DFT results

r2SCAN+rVV10 gives Fe2O2Br [Immm, orthorhombic] a total magnetic moment of 0.00 μB/formula unit.

r²SCAN predicts that ZnIr(CN)2 [Cmcm] has a magnetic moment per formula unit of 0.00 μB.

r2SCAN+rVV10 predicts that FeSe2 [Pa-3] has a total spin moment per formula unit of 0.00 μB.

PBE predicts that CdPtNbLi [F-43m, cubic] has a magnetic moment of 0.00 μB/formula unit.

r2SCAN+D3 predicts that A15 Cr3Si (remark: in its own antiferromagnetic order) has a net moment per formula unit of 0.00 μB.

r²SCAN gives PtMn2Ge [P4/mmm, tetragonal] (remark: other calculations of this phase find no net moment) a net moment per formula unit of 7.89 μB.

r2SCAN+rVV10 predicts that Ru2La5Te2 [Cmce, orthorhombic] has a magnetic moment per formula unit of 0.4 μB.

r2SCAN+rVV10 predicts that PaIn2TlSe4 [P2/m, monoclinic] has a magnetic moment of 0.81 μB per formula unit.

r²SCAN gives Co2VB4 [Immm, orthorhombic] a net magnetic moment of 0.00 μB per formula unit.

HSE06 predicts that MoLuO4 [C2/c, monoclinic] has a magnetic moment of 0.00 μB/formula unit.

r2SCAN+U gives Cr2Li4Si3O10 [C2/c, monoclinic] a net moment per formula unit of 0.00 μB.

LDA gives SrCo2O3 [Cmmm] (remark: doubtful; another spin order may be lower) a magnetic moment of 3.34 μB/formula unit.

r2SCAN+rVV10 predicts that Li4SeBr2 [R3m, rhombohedral] has a net magnetisation per formula unit of 0.00 μ_B.

r²SCAN predicts that LuLiI4 [P2/c, monoclinic] has a magnetic moment per formula unit of 0.00 μB.

HSEsol gives La3TlO6 [R-3, rhombohedral] a net moment per formula unit of 0.00 μB.

r2SCAN+rVV10 predicts that BiCo3 [P4/nmm, tetragonal] (remark: the magnetic order is undecided) has a total magnetic moment of 5.2 μB/formula unit.

r2SCAN+U predicts that W2CoYO8 [P-1, triclinic] (remark: the magnetic order is undecided) has a total spin moment of 2.00 μB per formula unit.

PBE gives AuLaBa [Cmcm, orthorhombic] a net magnetic moment of 0.00 μB/formula unit.

r²SCAN gives HfEuLi2F8 [I-4, tetragonal] (remark: the magnetic order is undecided) a net magnetic moment of 7.00 μB per formula unit.

r2SCAN+rVV10 gives RuMg2LaO6 [R-3, rhombohedral] a magnetic moment per formula unit of 0.00 μB.

HSE06 predicts that AuKO2 [Cmcm, orthorhombic] has a magnetic moment per formula unit of 0.00 μB.

r²SCAN predicts that VCrO4 [Cmmm, orthorhombic] has a net magnetic moment of 3.0 μB/formula unit.

r²SCAN predicts that TaGaSr2O6 [I4/m, tetragonal] has a total spin moment of 0.00 μB per formula unit.

AM05 gives Co4HfGe3 [I4/mmm, tetragonal] (remark: another spin order may be lower) a net moment of 1.66 μB/formula unit.

rev-vdW-DF2 gives V2Ni3O8 [Cmce, orthorhombic] (remark: in its own antiferromagnetic order) a total magnetic moment of 0.00 μB/formula unit.

r²SCAN predicts that Pd4Ni4W3 [C2/m, monoclinic] has a total spin moment per formula unit of 0.00 μB.

r²SCAN predicts that wurtzite-derived MoZn3N4 has a net moment per formula unit of 0.00 μB.

r²SCAN predicts that HfRbCsCl6 [F-43m, cubic] has a total spin moment of 0.00 μB/formula unit.

r²SCAN predicts that Yb2La3Sb3As [P63/mcm, hexagonal] has a net magnetisation per formula unit of 0.5 μ_B.

PBE gives Co3NiFe4 [Im-3m] a total spin moment of 16.95 μB per formula unit.

r²SCAN predicts that Pd2CsSe2 [I4/mmm, tetragonal] has a magnetic moment of 0.00 μB/formula unit.

r²SCAN predicts that InCuNi3Mn [R3m, rhombohedral] has a net moment of 5.09 μB/formula unit.